First-principles data

## Hf2TiRuN4 in P2/m
HSE06 results
cell volume: 84.67 Å³
number of formula units Z: 1

## Y<sub>8</sub>CrCo<sub>15</sub> intermetallic in R-3m, #166
r²SCAN results
cell volume (hexagonal axes, Z = 3): 1129 Å³

## SrRuN<sub>2</sub> (strontium ruthenium nitride) in P4/nmm, #129
PBE results
cell volume: 116.7 Å³
number of formula units Z: 2
volume per atom: 14.59 Å³

## GeSi5 in I-4m2
LDA results
cell volume (12 atoms): 238.7 Å³

## LaGdCo<sub>2</sub>O<sub>6</sub> (lanthanum gadolinium cobalt oxide) in Pmn2<sub>1</sub>, #31
r²SCAN results
cell volume: 217.2 Å³
number of atoms in the cell: 20

## Sc<sub>4</sub>Rh<sub>2</sub>CuAu intermetallic in R-3m, #166
r²SCAN results
cell volume (hexagonal axes): 417.1 Å³
number of atoms in the cell: 24

## orthorhombic Ag<sub>3</sub>Sn
SCAN+rVV10 results
cell volume: 146.6 Å³
number of formula units Z: 2

## Na<sub>2</sub>Ni<sub>3</sub>Se<sub>4</sub> (sodium nickel selenide) in Fddd, #70
r2SCAN+rVV10 results
cell volume (Z = 8): 1428 Å³

## Gd7Ni2Te2 in Imm2
r²SCAN results
cell volume: 603.5 Å³
number of formula units Z: 2

## Ba2 Br1 N1 in R-3m, #166
PBEsol results
cell volume (hexagonal axes, Z = 3): 344.9 Å³

## AlIn3P2AsSb in Pm
revTPSS results
cell volume: 218.0 Å³
number of atoms in the cell: 8

## Al2 In1 N2 Sb1 in Cm, #8
PBEsol results
cell volume (12 atoms): 215.6 Å³

## ordered Sc<sub>0.5</sub>Al<sub>0.5</sub>N in P3m1, #156
PBEsol results
cell volume: 49.06 Å³
number of atoms in the cell: 4
volume per atom: 12.27 Å³

## B2 CsAu
PET-MAD-S 1.6 (machine-learned potential) results
cell volume: 77.00 Å³
number of atoms in the cell: 2

## ordered CuIn<sub>0.5</sub>Al<sub>0.5</sub>O<sub>2</sub> in C2/m, #12
SevenNet-0 (machine-learned potential) results
cell volume (16 atoms): 196.2 Å³

## Ti<sub>2</sub>VMoS<sub>8</sub> (titanium vanadium molybdenum sulfide) in Pmm2, #25
r2SCAN+rVV10 results
cell volume (Z = 1): 222.5 Å³